* CuPAsN [I212121]: PET-OMat-S (machine-learned potential) unit cell volume (16 atoms) 236.7 Å³